Computed values

| compound | space group | case | method | result |
|---|---|---|---|---|
| orthorhombic Li₄BaP₂ | Cmmm | - | vdW-DF3-opt1 | DOS within ~0.2 eV of E_F 0.147 states/eV per atom |
| orthorhombic AlY₂S | Cmcm | - | r2SCAN | volume per atom 23.1 Å3/atom |
| Sb2O5 | Pbam | - | r2SCAN | d_NN(Sb–O) 1.90 Å |
| Cs4CdAs2 | R-3m | - | GW (G0W0 from HSE06) | calculated E_g (direct) 1.896 eV |
| Ca2PO3N | Pnma | - | r2SCAN | mass per unit volume 3.34 g/cm³; signed distance to the hull of all other phases (positive above) -12 meV per atom; E_coh 5.62 eV atom⁻¹ |
| MgGeAs₂(100) (I4̄2d) grown on Li₂Se(110) (Fm3̄m) | - | - | r²SCAN+rVV10 | work of separation 0.545 J/m^2; minimum atom–atom distance between film and substrate 2.47 Å; interface dipole potential 0.474 eV |
| rhombohedral CaSrF₄(011̄5) surface | R3̄m | F-terminated, with Ca beneath, from the bulk band edges | HSE06 | surface ionization potential (IP) 8.78 eV |
| monoclinic Sr₂SnO₈H₈ | P2₁/c | - | r2SCAN | electron–LO-phonon coupling constant α_e 2.75; electron polaron binding energy E_p 151 meV; effective mass of the electron polaron 0.79 m₀; mean polar LO phonon energy 53 meV |